Sc2GeO (space group P63/mmc, No. 194) was studied in DFT (r2SCAN), where its volume of the conventional unit cell equals 120.0 Å³ and its number of atoms in the cell equals 8.
Within DFT (r2SCAN), YGe2N3 (space group P6322, No. 182) is found to have a volume of the conventional unit cell (12 atoms) of 169.0 Å³.
BaSrAl4 (space group Imm2) was studied in PET-OMat-S (machine-learned potential), where its volume of the conventional unit cell equals 316.1 Å³ and its number of formula units Z equals 2.
CaZrV2O8 (space group I-4m2, No. 119) was studied in PET-MAD-S 1.6 (machine-learned potential), where its volume of the conventional unit cell (24 atoms) equals 301.9 Å³.